Ag3Te4V in P-43m, bismuth at the tellurium position (Bi_{Te}), 1 in 16 by MS0 → computed widest gap in the density of states around EF 0.624 eV, computed ε(lowest unoccupied) − ε(highest occupied) 0.000 eV
Ba3FeO6Rh in R-3c, at 300 K by r2SCAN+U → κ_lat (a axis) 3.9 W/(m·K), b-axis lattice thermal conductivity 3.9 W/(m·K), lattice thermal conductivity along the c axis 7.0 W/(m·K)
perovskite GdNiO3 in Pnma, neutral oxygen vacancy defect (Vac_{O}), site 8d at 0.2 0.55 0.7, O-rich by r2SCAN+U → formation energy without structural relaxation 3.06 eV
Na3AuIn2 in Fd-3m by DFT-r2SCAN → electrical resistivity at 300 K 76.0 μΩ-cm
Cl7RbSc2 in Cmmm, +1.5% biaxial strain in the (001) plane by PET-OMat-S (machine-learned potential) → strain energy per atom 3.225 meV/atom, avg. in-plane stress (+ = tension) 1.226 GPa
CuGeInSe4 in I-4, indium antisite on the copper site (In_{Cu}) by r2SCAN+rVV10 with HSE06 band edges (remark: further charges may be stable) → emission linewidth at 300 K for hole capture by the 0 charge state 0.36 eV
In3Se in R-3m by r2SCAN+rVV10 → magnetic moment per atom 0.00 μB per atom
Ta0.5Ti0.22Ge0.2Nb0.08Ox glass by r2SCAN+rVV10 (remark: a learned potential made the glass) → harmonic phonon specific heat at 100 K 0.158 J g⁻¹ K⁻¹, harmonic phonon specific heat at 150 K 0.234 J g⁻¹ K⁻¹, harmonic phonon specific heat at 200 K 0.293 J g⁻¹ K⁻¹, harmonic phonon specific heat at 250 K 0.339 J g⁻¹ K⁻¹, harmonic phonon specific heat at 300 K 0.373 J g⁻¹ K⁻¹, harmonic phonon specific heat at 400 K 0.420 J g⁻¹ K⁻¹
C2NbW2 in R-3m by PET-OMAD-S (machine-learned potential) → min. optical phonon freq. at Γ (imag. as negative) 56.47 cm^-1
Cu2Pd7Zn2 in C2/m by DFT-r2SCAN → worst-axis ρ0λ 19.8 ×10⁻¹⁶ Ω m²
MoSi2N4 in R3m by r2SCAN+rVV10 → magnetic moment per atom 0.00 μB per atom
SrGe2O5 in C2/c by DFT-r2SCAN → band center of the strongest IR absorption 719 cm^-1, intensity of the strongest IR band 926 km/mol, total infrared absorption intensity 5580 km/mol, highest longitudinal-optic (LO) polar mode frequency 839 cm^-1
CdC2H3PO3·H2O in Pmn21, electrons by r2SCAN + spin-orbit coupling → thermoelectric power at 300 K and a carrier density of 1e+18 cm⁻³ -661 μV K⁻¹, thermoelectric power at 300 K and a carrier density of 1e+19 cm⁻³ -463 μV K⁻¹, thermoelectric power at 300 K and a carrier density of 1e+20 cm⁻³ -269 μV K⁻¹, thermoelectric power at 300 K and a carrier density of 1e+21 cm⁻³ -88 μV K⁻¹
Ba6BrI3S2 in C2/m by r2SCAN+rVV10 → barium 5d density of states at the Fermi energy per eV per barium atom 0.83, sulfur 3p density of states at the Fermi energy per eV per sulfur atom 0.040, iodine 5p density of states at the Fermi energy per eV per iodine atom 0.039, bromine 4p density of states at the Fermi energy per eV per bromine atom 0.037
MnNi13O14 in P-1 by r2SCAN+U → maximum on-site magnetic moment 4.17 Bohr magnetons, saturation magnetization 0.13 T, FM stabilisation energy against the most favourable competing order -104 meV per magnetic atom
LiPSn in P6_3mc by DFT-PBEsol → min. optical phonon freq. at Γ (imag. as negative) 65.17 cm^-1
Ca4N2Sn3Sr3 in Cmmm by DFT-r2SCAN → imaginary part of the dielectric constant due to interband transitions at 3 eV 10, imaginary part of the dielectric constant due to interband transitions at 5 eV 5.8
Mo3Ta in Cmmm by DFT-r2SCAN → N(EF) including spin-orbit coupling 0.47 per eV per atom
R3m MoS2(0001) on Pnma MoO3(100) by r2SCAN+rVV10 → interface separation energy 0.229 J/m2, closest atomic contact across the interface 3.13 Å, interfacial dipole energy -0.976 eV
Sc6BiP4 in Cmcm by DFT-r2SCAN → imaginary part of the dielectric constant due to interband transitions at 0.5 eV 30, imaginary part of the dielectric constant due to interband transitions at 0.75 eV 15, imaginary part of the dielectric constant due to interband transitions at 1 eV 11, imaginary part of the dielectric constant due to interband transitions at 1.25 eV 9.2, imaginary part of the dielectric constant due to interband transitions at 1.5 eV 9.0, imaginary part of the dielectric constant due to interband transitions at 2 eV 14
Rh2CuGa in P4/mmm by DFT-r2SCAN → imaginary part of the dielectric constant due to interband transitions at 0.5 eV 68, imaginary part of the dielectric constant due to interband transitions at 0.75 eV 44, imaginary part of the dielectric constant due to interband transitions at 1 eV 30, imaginary part of the dielectric constant due to interband transitions at 1.25 eV 21, imaginary part of the dielectric constant due to interband transitions at 1.5 eV 19, imaginary part of the dielectric constant due to interband transitions at 2 eV 19
InP5 in Pmc2_1, positive charge carriers (holes) by r2SCAN + spin-orbit coupling (remark: The undoped crystal's own electrons and holes change the coefficient by 10 μV/K or more up to 10¹⁸ per cm³ at 600 K and up to 10¹⁹ at 900 K, and the second set's often at heavier doping and lower temperature too. Those values hang on the gap, and on giving electrons and holes the same relaxation time. r2SCAN usually makes a gap too narrow. HSE06 gives these bands a gap of 0.90 eV) → thermoelectric power at 900 K and a carrier density of 1e+18 cm⁻³ 72 μV K⁻¹, thermoelectric power at 900 K and a carrier density of 1e+19 cm⁻³ 390 μV K⁻¹, thermoelectric power at 900 K and a carrier density of 1e+20 cm⁻³ 296 μV K⁻¹, thermoelectric power at 900 K and a carrier density of 1e+21 cm⁻³ 122 μV K⁻¹
ordered Hg0.5Zn0.5Te in Pmn2_1 by r2SCAN+rVV10 → Hg rms displacement from equilibrium along a, ⟨u_a²⟩^(1/2), at 298 K 0.206 Å, rms displacement of Hg along the b axis at 298 K 0.190 Å, root-mean-square displacement of mercury along the c axis at 298 K 0.211 Å, Zn rms displacement from equilibrium along a, ⟨u_a²⟩^(1/2), at 298 K 0.148 Å, rms displacement of Zn along the b axis at 298 K 0.154 Å, root-mean-square displacement of zinc along the c axis at 298 K 0.140 Å
NiAs-type PV in P6_3/mmc, (10-11) slab by DFT-r2SCAN → work function φ 4.09 eV